When the Hf-Ti-Ta-Al compound Hf8Ti3Ta5Al12 in No. 183 is calculated with DFT (r2SCAN), the magnetic moment per formula unit is 0.00 μB.
We ran r²SCAN+rVV10 on RbLiMn2As2 (rubidium lithium manganese arsenide) in No. 129 and found that its magnetic moment per formula unit is 0.00 μB.
We ran optB86b-vdW on γ-Ni31Si12 and found that its net moment is 0.00 μB/formula unit.
When Co3ZnC in Pm-3m is calculated with DFT (r2SCAN) (remark: other calculations of this phase find no net moment), the magnetic moment is 4.58 μB per formula unit.
We ran r²SCAN+U on CdCoPuO6 (cadmium cobalt plutonium oxide) in No. 163 and found that its total magnetization per formula unit is 0.00 μ_B.
When CrBi2SnO6 (chromium bismuth tin oxide) in No. 146 is calculated with DFT (PBE) (remark: another spin order may be lower), the magnetic moment is 3.26 μB per formula unit.
When LiCa9PbCuNi4Si8O32 in No. 1 is calculated with DFT (r2SCAN), the magnetic moment is 0.00 μB/formula unit.
We ran optB86b-vdW on Ba2AlSi3 (barium aluminum silicide) in No. 8 and found that its total magnetization per formula unit is 0.00 μ_B.
We ran r²SCAN+rVV10 on Ta7Se2S in C2/m and found that its total magnetization is 0.00 μB per formula unit.
When the Gd-Ni-Ga compound Gd3Ni6Ga2 in No. 229 is calculated with DFT (r2SCAN) (remark: the magnetic order is undecided), the net magnetic moment is 22.35 μB per formula unit.
When U2IrGe2 in C2/m is calculated with DFT (r2SCAN) (remark: the magnetic order is undecided), the total magnetic moment is 5.16 μB/formula unit.
When Ta11Re2Os3Se2 (tantalum rhenium osmium selenide) in No. 99 is calculated with r²SCAN+rVV10, the magnetic moment is 0.00 μB/formula unit.